Simulation summary

r²SCAN+rVV10 gives Mg4RbSb3 in P4/mmm (at 300 K) a median group velocity of heat-carrying phonons along the direction of highest thermal conductivity of 1.4 km s⁻¹ and a median τ of heat-carrying phonons along the κ_max direction of 6.0 ps.
r2SCAN gives GaLi3Cs2O4 in Ibam (at 300 K) a median group velocity of heat-carrying phonons along the direction of highest thermal conductivity of 1.8 km s⁻¹ and a median τ of heat-carrying phonons along the κ_max direction of 1.9 ps.
r2SCAN gives CaB12H12 in C2/c (at 300 K) a median vg of heat-carrying phonons of 2.7 km s⁻¹.
r²SCAN+rVV10 gives Pd2MnO6 in P-31m (at 600 K) a median group velocity of heat-carrying phonons along the direction of lowest thermal conductivity of 1.4 km s⁻¹ and a median lifetime of phonons carrying heat along the worst-conducting direction of 19 ps.
r²SCAN+rVV10 predicts that Mo2SeS3 in P3m1 (at 300 K) has a median group velocity of heat-carrying phonons along the direction of highest thermal conductivity of 3.0 km s⁻¹ and a median τ of heat-carrying phonons along the κ_max direction of 34 ps.
r²SCAN+rVV10 gives V2Se9 in C2/c (at 300 K) a median group velocity of heat-carrying phonons along the direction of lowest thermal conductivity of 1.0 km s⁻¹ and a median lifetime of phonons carrying heat along the worst-conducting direction of 19 ps.
r²SCAN+rVV10 predicts that MnInGaS4 in R3m (at 600 K) has a median group velocity of heat-carrying phonons along the direction of lowest thermal conductivity of 1.5 km s⁻¹ and a median lifetime of phonons carrying heat along the worst-conducting direction of 25 ps.
r²SCAN+rVV10 predicts that orthorhombic SiS2 (at 300 K) has a median group velocity of heat-carrying phonons along the direction of highest thermal conductivity of 6.7 km s⁻¹ and a median τ of heat-carrying phonons along the κ_max direction of 4.9 ps.
r²SCAN+rVV10 predicts that GeP2 in Pbam (at 300 K) has a median group velocity of heat-carrying phonons along the direction of highest thermal conductivity of 2.5 km s⁻¹ and a median τ of heat-carrying phonons along the κ_max direction of 27 ps.
r²SCAN+U predicts that O3-CoNaO2 (at 300 K) has a median group velocity of heat-carrying phonons along the direction of lowest thermal conductivity of 2.7 km s⁻¹ and a median lifetime of phonons carrying heat along the worst-conducting direction of 16 ps.
r²SCAN+U gives CoP2O6 in C2/c (at 300 K) a median group velocity of heat-carrying phonons along the direction of lowest thermal conductivity of 2.2 km s⁻¹ and a median lifetime of phonons carrying heat along the worst-conducting direction of 10 ps.
r²SCAN+rVV10 predicts that BiMgBa2As in Cmc21 (at 300 K) has a median group velocity of heat-carrying phonons along the direction of lowest thermal conductivity of 1.2 km s⁻¹ and a median lifetime of phonons carrying heat along the worst-conducting direction of 26 ps.
r²SCAN+rVV10 gives PdSiSeS2 in C2/m (at 300 K) a median group velocity of heat-carrying phonons along the direction of lowest thermal conductivity of 1.1 km s⁻¹ and a median lifetime of phonons carrying heat along the worst-conducting direction of 33 ps.
r²SCAN+rVV10 predicts that CsSb2S4 in P-1 (at 300 K) has a median group velocity of heat-carrying phonons along the direction of highest thermal conductivity of 1.5 km s⁻¹ and a median τ of heat-carrying phonons along the κ_max direction of 9.8 ps.
r2SCAN predicts that HoSeF in Pnma (at 600 K) has a median group velocity of heat-carrying phonons along the direction of lowest thermal conductivity of 1.4 km s⁻¹ and a median lifetime of phonons carrying heat along the worst-conducting direction of 7.7 ps.
r2SCAN gives CaRh3B2 in P6/mmm (at 300 K) a median group velocity of heat-carrying phonons along the direction of highest thermal conductivity of 2.9 km s⁻¹ and a median τ of heat-carrying phonons along the κ_max direction of 11 ps.